Computed values

- α-mercury in #166: SevenNet-l3i5 (machine-learned potential) unit cell volume (hexagonal axes) 96.35 Å³, number of atoms in the cell 3, volume per atom 32.12 Å³
- MnRuCoGa in #216: DFT-PBEsol unit cell volume (16 atoms) 194.3 Å³
- Ti8Tc3Ni5 in #221: DFT-r2SCAN unit cell volume (16 atoms) 222.6 Å³, volume per atom 13.91 Å³
- Zn2S3 in #24: r2SCAN+rVV10 unit cell volume (20 atoms) 416.6 Å³